With r2SCAN, we obtain for BaP6N12H4 (Fmm2, #42) a volume of the conventional unit cell of 1031 Å³, a number of atoms in the cell of 92 and a volume per atom of 11.21 Å³.
Calculations on ZrTa3C4 (Pm-3m) with r2SCAN yield a unit cell volume of 92.16 Å³ and a number of formula units Z of 1.
With HSE06, we obtain for Nb2O5 (Ama2) a volume of the unit cell of 631.8 Å³ and a number of atoms in the cell of 28.
Calculations on Zr2N (I41/amd, #141) with r²SCAN+SOC yield a cell volume of 197.0 Å³ and a number of formula units Z of 4.
With optB88-vdW, we obtain for GeBi2S2Te2 (Pmm2, #25) a unit cell volume (14 atoms) of 448.6 Å³.
Calculations on gamma-WO3 with PET-OMAD-S (machine-learned potential) yield a conventional cell volume of 440.2 Å³ and a number of formula units Z of 8.
Calculations on CuAl8 (I4/mmm, #139) with PBEsol yield a unit cell volume of 279.0 Å³, a number of atoms in the cell of 18 and a volume per atom of 15.50 Å³.
With PBEsol, we obtain for Ni2Si (I4/mmm) a conventional cell volume (6 atoms) of 72.54 Å³.
With r2SCAN, we obtain for AgZnF4 (P21/c, #14) a volume of the conventional unit cell of 154.4 Å³, a number of atoms in the cell of 12 and a volume per atom of 12.87 Å³.
Calculations on Nb3Au2 (I4/mmm, #139) with r²SCAN+SOC yield a unit cell volume of 176.3 Å³ and a number of formula units Z of 2.
With MACE-MPA-0 (machine-learned potential), we obtain for Zn2SnO4 (Pbam, #55) a cell volume (14 atoms) of 169.4 Å³.
With LDA, we obtain for HfS (P63mc) a unit cell volume of 78.15 Å³ and a number of atoms in the cell of 4.
Calculations on ZrNb5 (Cmmm) with LDA yield a unit cell volume of 211.4 Å³ and a number of atoms in the cell of 12.
With r2SCAN, we obtain for NiPt3Zn4 (Cmmm) a unit-cell volume (Z = 2) of 217.6 Å³.
With r²SCAN+rVV10, we obtain for TlBi (P4/mmm, #123) a conventional cell volume (2 atoms) of 61.98 Å³.
Calculations on NaTlS2 (P-6m2, #187) with PBEsol yield a unit cell volume of 104.1 Å³, a number of atoms in the cell of 4 and a volume per atom of 26.03 Å³.
Calculations on TaNi15Sb4 (P4/mmm) with r2SCAN yield a unit cell volume (Z = 1) of 249.8 Å³ and a volume per atom of 12.49 Å³.
With r2SCAN, we obtain for Ca2Zn17 (R-3m) a cell volume V (hexagonal axes, Z = 3) of 900.6 Å³.
Calculations on CsKGe2Sb2 (P3m1, #156) with r2SCAN yield a unit cell volume of 206.1 Å³, a number of formula units Z of 1 and a volume per atom of 34.34 Å³.
Calculations on CrTaO4 (P2/m, #10) with r²SCAN+U yield a unit cell volume (30 atoms) of 348.3 Å³.
With HSE06, we obtain for W2Nb (Cmcm, #63) a unit cell volume of 196.5 Å³ and a number of formula units Z of 4.
With r2SCAN, we obtain for DyZnGa (P63/mmc, #194) a conventional cell volume of 119.2 Å³, a number of formula units Z of 2 and a volume per atom of 19.86 Å³.
With r2SCAN, we obtain for Ta5WRu6 (Immm, #71) a unit cell volume of 373.9 Å³ and a number of formula units Z of 2.
Calculations on Nb2SiC (P63/mmc, #194) with SevenNet-l3i5 (machine-learned potential) yield a unit cell volume (Z = 2) of 113.4 Å³ and a volume per atom of 14.18 Å³.